{"formula": "Y₅Ni₂Se₂", "sg": "No. 64", "xc": "r2SCAN", "energy above hull [meV/atom]": 76, "cohesive energy [eV/atom]": 4.91, "states at Fermi level [per eV per atom]": 0.70, "unenhanced Sommerfeld coefficient [mJ/(mol K²)]": 14.85, "density [g/cm³]": 5.77}
{"formula": "La₆Co₂Ag", "sg": "No. 71", "xc": "r2SCAN", "energy above hull [meV/atom]": 27, "cohesive energy [eV/atom]": 4.07, "states at Fermi level [per eV per atom]": 0.79, "unenhanced Sommerfeld coefficient [mJ/(mol K²)]": 16.74, "density [g/cm³]": 6.87}
{"formula": "Ca₂HfPt₄Si₃", "sg": "No. 115", "xc": "r2SCAN", "energy above hull [meV/atom]": 73, "cohesive energy [eV/atom]": 5.76, "states at Fermi level [per eV per atom]": 0.60, "unenhanced Sommerfeld coefficient [mJ/(mol K²)]": 14.0, "density [g/cm³]": 10.13, "formation energy with spin-orbit coupling [eV/atom]": -1.018}
{"formula": "Cu₃Rh₃S₈", "sg": "No. 166", "xc": "r2SCAN", "energy above hull [meV/atom]": 37, "cohesive energy [eV/atom]": 4.15, "states at Fermi level [per eV per atom]": 0.88, "unenhanced Sommerfeld coefficient [mJ/(mol K²)]": 29.1, "density [g/cm³]": 5.34}
{"formula": "HoNiGa₄", "sg": "No. 63", "xc": "r2SCAN", "energy above hull [meV/atom]": 0.0, "states at Fermi level [per eV per atom]": 0.29, "unenhanced Sommerfeld coefficient [mJ/(mol K²)]": 4.08, "density [g/cm³]": 8.38}
{"formula": "RhAl₅", "sg": "No. 51", "xc": "r2SCAN", "energy above hull [meV/atom]": 79, "cohesive energy [eV/atom]": 4.29, "states at Fermi level [per eV per atom]": 0.23, "unenhanced Sommerfeld coefficient [mJ/(mol K²)]": 3.24, "density [g/cm³]": 4.01}
{"formula": "V₄MoCr₅", "sg": "No. 123", "xc": "r2SCAN", "energy above hull [meV/atom]": 80, "cohesive energy [eV/atom]": 4.13, "states at Fermi level [per eV per atom]": 0.82, "unenhanced Sommerfeld coefficient [mJ/(mol K²)]": 19.3, "density [g/cm³]": 7.19}
{"formula": "CaBiMgO4", "sg": "Imma", "xc": "r2SCAN", "energy above hull [meV/atom]": 141, "cohesive energy [eV/atom]": 4.64, "states at Fermi level [per eV per atom]": 0.23, "unenhanced Sommerfeld coefficient [mJ/(mol K²)]": 3.85, "density [g/cm³]": 5.57, "formation energy with spin-orbit coupling [eV/atom]": -2.079}
{"formula": "NiCoMnTe₃", "sg": "No. 11", "xc": "r2SCAN+rVV10", "energy above hull [meV/atom]": 78, "cohesive energy [eV/atom]": 3.72, "states at Fermi level [per eV per atom]": 0.38, "unenhanced Sommerfeld coefficient [mJ/(mol K²)]": 5.40, "density [g/cm³]": 6.84, "formation energy with spin-orbit coupling [eV/atom]": -0.235}
{"formula": "Mg6Cu6Zn", "sg": "P6/mmm", "xc": "r2SCAN", "energy above hull [meV/atom]": 99, "cohesive energy [eV/atom]": 2.74, "states at Fermi level [per eV per atom]": 0.30, "unenhanced Sommerfeld coefficient [mJ/(mol K²)]": 9.2, "density [g/cm³]": 4.81}
{"formula": "Ca2Au6Zn3", "sg": "R-3c", "xc": "r2SCAN", "energy above hull [meV/atom]": 0.0, "cohesive energy [eV/atom]": 3.21, "states at Fermi level [per eV per atom]": 0.32, "unenhanced Sommerfeld coefficient [mJ/(mol K²)]": 8.2, "density [g/cm³]": 11.25, "formation energy with spin-orbit coupling [eV/atom]": -0.577}
{"formula": "Ag₆NiBr₁₂", "sg": "No. 148", "xc": "r2SCAN+U+rVV10", "energy above hull [meV/atom]": 53, "states at Fermi level [per eV per atom]": 0.48, "unenhanced Sommerfeld coefficient [mJ/(mol K²)]": 21.3, "density [g/cm³]": 5.57}
{"formula": "AgNb3VS8", "sg": "R3m", "xc": "r2SCAN+rVV10", "energy above hull [meV/atom]": 46, "cohesive energy [eV/atom]": 5.17, "states at Fermi level [per eV per atom]": 0.36, "unenhanced Sommerfeld coefficient [mJ/(mol K²)]": 11.2, "density [g/cm³]": 4.77}
{"formula": "ScZnAl", "sg": "Immm", "xc": "r2SCAN", "energy above hull [meV/atom]": 22, "cohesive energy [eV/atom]": 3.50, "states at Fermi level [per eV per atom]": 0.57, "unenhanced Sommerfeld coefficient [mJ/(mol K²)]": 3.99, "density [g/cm³]": 4.29}
{"formula": "DyCuPb", "sg": "No. 186", "xc": "r2SCAN", "remark": "4f levels left out", "energy above hull [meV/atom]": 27, "states at Fermi level [per eV per atom]": 0.12, "unenhanced Sommerfeld coefficient [mJ/(mol K²)]": 0.87, "density [g/cm³]": 10.81, "formation energy with spin-orbit coupling [eV/atom]": -0.519}
{"formula": "niobium(IV) selenide (NbSe₂)", "sg": "No. 186", "xc": "r2SCAN+rVV10", "energy above hull [meV/atom]": 0.0, "cohesive energy [eV/atom]": 5.07, "states at Fermi level [per eV per atom]": 0.34, "unenhanced Sommerfeld coefficient [mJ/(mol K²)]": 2.43, "density [g/cm³]": 6.20, "lab value": "NbSe2 (2H, P63/mmc): Sommerfeld coefficient = 18.51 mJ/(mol K²); NbSe2 (hexagonal, P63/mmc): density = 6.3 g/cm³ (298 K)"}
{"formula": "palladium(II) hexafluoropalladate(IV) (PdF₃)", "sg": "No. 167", "xc": "r2SCAN", "energy above hull [meV/atom]": 20, "cohesive energy [eV/atom]": 3.15, "states at Fermi level [per eV per atom]": 0.15, "unenhanced Sommerfeld coefficient [mJ/(mol K²)]": 1.40, "density [g/cm³]": 5.26}
{"formula": "Sr₂Ru₂CP₂", "sg": "No. 12", "xc": "r2SCAN", "energy above hull [meV/atom]": 30, "cohesive energy [eV/atom]": 5.17, "states at Fermi level [per eV per atom]": 0.53, "unenhanced Sommerfeld coefficient [mJ/(mol K²)]": 8.82, "density [g/cm³]": 5.64}
{"formula": "Ti₄AlC₃", "sg": "No. 194", "xc": "r2SCAN", "energy above hull [meV/atom]": 0.0, "cohesive energy [eV/atom]": 6.56, "states at Fermi level [per eV per atom]": 0.23, "unenhanced Sommerfeld coefficient [mJ/(mol K²)]": 4.40, "density [g/cm³]": 4.38}
{"formula": "Au4In2BiSb", "sg": "I4/mmm", "xc": "r2SCAN", "energy above hull [meV/atom]": 59, "cohesive energy [eV/atom]": 3.02, "states at Fermi level [per eV per atom]": 0.41, "unenhanced Sommerfeld coefficient [mJ/(mol K²)]": 7.68, "density [g/cm³]": 11.79, "formation energy with spin-orbit coupling [eV/atom]": -0.082}
{"formula": "Ti3Ni5P4", "sg": "Pm", "xc": "r2SCAN", "energy above hull [meV/atom]": 9, "cohesive energy [eV/atom]": 5.21, "states at Fermi level [per eV per atom]": 0.46, "unenhanced Sommerfeld coefficient [mJ/(mol K²)]": 13.0, "density [g/cm³]": 6.47}
{"formula": "Y₅In₂Si₂", "sg": "No. 64", "xc": "r2SCAN", "energy above hull [meV/atom]": 58, "cohesive energy [eV/atom]": 4.55, "states at Fermi level [per eV per atom]": 0.81, "unenhanced Sommerfeld coefficient [mJ/(mol K²)]": 17.19, "density [g/cm³]": 5.22}
{"formula": "CrPd₉Ga₂", "sg": "No. 123", "xc": "r2SCAN", "energy above hull [meV/atom]": 35, "cohesive energy [eV/atom]": 4.20, "states at Fermi level [per eV per atom]": 0.79, "unenhanced Sommerfeld coefficient [mJ/(mol K²)]": 22.4, "density [g/cm³]": 10.84}
{"formula": "Ba₃Mg₃Al₈", "sg": "No. 71", "xc": "r2SCAN", "energy above hull [meV/atom]": 40, "cohesive energy [eV/atom]": 3.05, "states at Fermi level [per eV per atom]": 0.24, "unenhanced Sommerfeld coefficient [mJ/(mol K²)]": 7.8, "density [g/cm³]": 3.27}
{"formula": "Sr₆IrIn₂", "sg": "No. 14", "xc": "r2SCAN", "energy above hull [meV/atom]": 65, "cohesive energy [eV/atom]": 2.84, "states at Fermi level [per eV per atom]": 0.54, "unenhanced Sommerfeld coefficient [mJ/(mol K²)]": 11.52, "density [g/cm³]": 4.27, "formation energy with spin-orbit coupling [eV/atom]": -0.305}
{"formula": "Y₄CuAg₂Al", "sg": "No. 166", "xc": "r2SCAN", "energy above hull [meV/atom]": 26, "cohesive energy [eV/atom]": 4.03, "states at Fermi level [per eV per atom]": 0.68, "unenhanced Sommerfeld coefficient [mJ/(mol K²)]": 12.88, "density [g/cm³]": 5.94}
{"formula": "Ta3AsTe3", "sg": "P63/m", "xc": "r2SCAN", "energy above hull [meV/atom]": 28, "cohesive energy [eV/atom]": 5.25, "states at Fermi level [per eV per atom]": 0.24, "unenhanced Sommerfeld coefficient [mJ/(mol K²)]": 3.92, "density [g/cm³]": 9.94, "formation energy with spin-orbit coupling [eV/atom]": -0.452}
{"formula": "ZrTiCoPd", "sg": "No. 99", "xc": "r2SCAN", "energy above hull [meV/atom]": 87, "cohesive energy [eV/atom]": 5.26, "states at Fermi level [per eV per atom]": 0.58, "unenhanced Sommerfeld coefficient [mJ/(mol K²)]": 5.48, "density [g/cm³]": 8.00}
{"formula": "CaCePd₂P₂", "sg": "No. 164", "xc": "r2SCAN", "energy above hull [meV/atom]": 0.0, "cohesive energy [eV/atom]": 4.78, "states at Fermi level [per eV per atom]": 0.67, "unenhanced Sommerfeld coefficient [mJ/(mol K²)]": 9.54, "density [g/cm³]": 6.32}
{"formula": "Mg₃PdPt₂In₃", "sg": "No. 189", "xc": "r2SCAN", "energy above hull [meV/atom]": 51, "cohesive energy [eV/atom]": 3.70, "states at Fermi level [per eV per atom]": 0.31, "unenhanced Sommerfeld coefficient [mJ/(mol K²)]": 6.48, "density [g/cm³]": 9.03, "formation energy with spin-orbit coupling [eV/atom]": -0.592}
{"formula": "CaMg₄Au", "sg": "No. 51", "xc": "r2SCAN", "energy above hull [meV/atom]": 14, "cohesive energy [eV/atom]": 2.40, "states at Fermi level [per eV per atom]": 0.40, "unenhanced Sommerfeld coefficient [mJ/(mol K²)]": 5.70, "density [g/cm³]": 3.84, "formation energy with spin-orbit coupling [eV/atom]": -0.351}
{"formula": "UPu₂HfN₄", "sg": "No. 10", "xc": "r2SCAN", "energy above hull [meV/atom]": 4, "cohesive energy [eV/atom]": 6.39, "states at Fermi level [per eV per atom]": 0.57, "unenhanced Sommerfeld coefficient [mJ/(mol K²)]": 10.80, "density [g/cm³]": 14.12, "formation energy with spin-orbit coupling [eV/atom]": -1.729}